r2SCAN+rVV10 gives Pmmn CuTe(001) on I4/mmm SnF4(001) (remark: this method failed a lab check: work of separation) a work of separation of 0.30 J m-2. r2SCAN+rVV10 gives the baddeleyite-type HfO2(−111)/Pd(111) interface (remark: this method failed a lab check: a work of adhesion's change between two substrates) a work of separation of 1.30 J m-2, a work of adhesion (lesser of the work of separation and twice the metal surface energy) of 1.30 J m-2 and a Young contact angle θY of 108 °. r2SCAN+rVV10 predicts that the polar orthorhombic hafnia-type ZrO2(100)/Cd(0001) interface (remark: this method failed a lab check: a work of adhesion's change between two substrates) has a work of separation of 0.49 J m-2, a work of adhesion (lesser of the work of separation and twice the metal surface energy) of 0.49 J m-2 and a Young contact angle θY of 86 °. r2SCAN+rVV10 gives Im-3m Na(110) on F-43m NiMnSb(110) a work of separation of 1.35 J m-2, a shortest distance across the interface of 3.07 angstrom and a CPD of -1.55 eV. r2SCAN+rVV10 gives P41212 Ti5Si4(101) on R-3c Ni3C(10-14) a work of separation of 4.44 J m-2, a shortest distance across the interface of 2.19 angstrom and a CPD of 0.41 eV. r2SCAN+rVV10 gives tetragonal BaSe3(100) covered by wurtzite-stannite Cu2MgSiS4(010) a work of separation of 0.42 J m-2, a shortest distance across the interface of 2.41 angstrom and an interface dipole potential of 0.16 eV. r2SCAN+rVV10 predicts that tetragonal TmOI(001) covered by rhombohedral Sb2Te3(0001) has a work of separation of 0.23 J m-2, a shortest distance across the interface of 4.07 angstrom and an interface dipole potential of 0.10 eV. r2SCAN+rVV10 gives P6422 TaSi2(10-10) on Pnma CaZrO3(001) (remark: this method failed a lab check: work of separation) a work of separation of 1.78 J m-2. r2SCAN+rVV10 gives tetragonal Sr4P2O(001) covered by rhombohedral B(01-12) a work of separation of 2.07 J m-2, a shortest distance across the interface of 2.02 angstrom and an interface dipole potential of 1.93 eV. r2SCAN+rVV10 gives cubic BeSe(100) covered by AlB2-type ThNi2(10-11) (remark: this method failed a lab check: work of separation) a work of separation of 1.96 J m-2. r2SCAN+rVV10 predicts that tetragonal TeO2(100) covered by hexagonal C(0001) (remark: this method failed a lab check: work of separation) has a work of separation of 0.23 J m-2. r2SCAN+rVV10 predicts that tetragonal Mo2N(001) covered by tetragonal CrO2(100), fit 2 has a work of separation of 3.21 J m-2, a shortest distance across the interface of 1.87 angstrom and a CPD of 2.74 eV. r2SCAN+rVV10 gives MgCu2-type ZrW2(111) covered by hexagonal MoC(10-10) a work of separation of 6.25 J m-2, a shortest distance across the interface of 1.98 angstrom and a CPD of 0.61 eV. r2SCAN+rVV10 gives anosovite-type Ta3N5(001) covered by layered LiNbO2(0001) a work of separation of 1.99 J m-2, a shortest distance across the interface of 1.91 angstrom and an interface dipole potential of -2.27 eV. r2SCAN+rVV10 predicts that orthorhombic In4Te3(010) covered by cubic YZn(111) (remark: this method failed a lab check: work of separation) has a work of separation of 1.95 J m-2. r2SCAN+rVV10 predicts that trigonal CuScS2(11-20) covered by B2 HoHg(110) (remark: this method failed a lab check: work of separation) has a work of separation of 1.59 J m-2. r2SCAN+rVV10 gives rhombohedral SrNiF6(11-20) covered by tetragonal CaO2(001) a work of separation of 0.81 J m-2, a shortest distance across the interface of 2.26 angstrom and an interface dipole potential of -1.89 eV. r2SCAN+rVV10 gives Pm-3n V3Ge(100) on Fm-3m ThSe(100) a work of separation of 2.01 J m-2, a shortest distance across the interface of 2.40 angstrom and a CPD of 0.92 eV. r2SCAN+rVV10 gives monoclinic HgCdO2(100) covered by orthorhombic MgGeN2(100) a work of separation of 1.25 J m-2, a shortest distance across the interface of 1.86 angstrom and an interface dipole potential of 0.34 eV. r2SCAN+rVV10 gives R3m InSe(0001) on P4mm BaTiO3(100) a work of separation of 0.33 J m-2, a shortest distance across the interface of 3.08 angstrom and an interface dipole potential of -0.25 eV. r2SCAN+rVV10 gives F-43m CdS(110) on Amm2 BaTiO3(010) a work of separation of 1.17 J m-2, a shortest distance across the interface of 2.55 angstrom and an interface dipole potential of 1.03 eV. r2SCAN+rVV10 predicts that hexagonal HfB2(0001) covered by tetragonal Nb4O5(100), fit 2 has a work of separation of 4.47 J m-2, a shortest distance across the interface of 2.18 angstrom and a CPD of -1.94 eV. r2SCAN+rVV10 predicts that the MoC(10−11)/Cu(111) interface has a work of separation of 3.19 J m-2, a work of adhesion (lesser of the work of separation and twice the metal surface energy) of 3.19 J m-2, a Young contact angle θY of 43.8 ° and a metal–substrate distance of 2.12 angstrom. r2SCAN+rVV10 predicts that P63/mmc Hf2S(10-10) on Fm-3m Ca(111) has a work of separation of 1.68 J m-2, a shortest distance across the interface of 2.75 angstrom and a CPD of 1.09 eV.